First-principles data

formula & symmetry & case & method & computed band gap [eV] & measured \\
\hline
monoclinic Cs₂K₂IrO₄ & C2/m & - & HSE06 & 2.36 & - \\
C20H28S4 & P-1 & - & HSE06 & 2.23 & - \\
Pb2NiTeO6 & Fm-3m & - & HSE06 & 3.49 & - \\
monoclinic K₂Al₂H₂O₃ & C2/m & - & r²SCAN & 5.43 & - \\
rhombohedral CdPbF₆ & R3̄ & - & PBEsol & 1.72 & - \\
tetragonal BaMgSiSn₂ & I4̄m2 & - & HSE06 & 0.00 & - \\
K3LiU2Se6 & C2/m & - & HSE06 & 2.13 & - \\
hexagonal Ru₄C₂SSe & P6̄m2 & - & r²SCAN & 0.00 & - \\
trigonal SrRhIrP₂ & P3₂21 & - & r²SCAN & 0.38 & - \\
cubic HfCr₄Al & F4̄3m & - & HSE06 & 0.00 & - \\
tetragonal MoRu₃Al₂ & P4/mmm & - & optPBE-vdW & 0.00 & - \\
CuV2(P2O7)2 & P21/c & - & HSE06 & 2.55 & - \\
triclinic ZnGa₂Te₂Se₂ & P1 & - & HSE06 & 2.10 & - \\
Pb3ZnSe4 & P-43m & - & HSEsol & 0.39 & - \\
Y2Ag2TeSe3 & Cm & - & r2SCAN+rVV10 & 1.08 & - \\
CaNpVO6 & P21/c & - & r2SCAN+U & 2.37 & - \\
LiLuC2O6 & R-3 & +0.8% uniaxial strain along [0001] & HSE06 & 6.58 & - \\
As2S2.25Se0.75 & P21/c & random alloy & HSE06 & 2.49 & - \\
monoclinic Cu₁₅O₁₂(AsO₄)₂ & C2/m & - & HSE06 & 1.40 & - \\
tetragonal Sc₄IrZn₃ & P4/mmm & - & r²SCAN & 0.00 & - \\
orthorhombic Pd₃Cu₄Au₄ & Immm & - & HSE06 & 0.00 & - \\
trigonal MgZnNiTi₃O₉ & P3 & - & r2SCAN+U & 3.46 & - \\
trigonal MgCd₂STe₂ (112̄0) surface & P3m1 & film 8.8 angstroms in thickness & HSEsol & 2.43 & - \\
orthorhombic Hf₃NbTa₄Ge₄ & Amm2 & - & HSE06 & 0.00 & - \\
monoclinic CsHgAlTe₃ & C2/c & - & HSE06 & 2.06 & - \\
orthorhombic BaCaMg₄Bi₄ & Cmme & - & r²SCAN & 0.43 & - \\
hexagonal Ti₃Ru₅ & P6̄m2 & - & HSE06 & 0.00 & - \\
tetragonal Cu₂ZnO₄ & I4₁/a & biaxially strained by +1.2% in the (001) plane & r²SCAN & 0.77 & - \\
cubic HfCo₄Ag & F4̄3m & - & r²SCAN & 0.00 & - \\
MgO (magnesia) & - & [001], [110] shear strain component = +1.5% & HSE06 & 6.48 & unstrained MgO (magnesia, Fm-3m): band gap = 7.8 eV \\
CaLa2Rh9 & R-3m & - & r²SCAN & 0.00 & - \\
rhombohedral In₄AlN₄As & R3m & uniaxial strain ε = +1.2% along [0001] & SG4 & 0.00 & - \\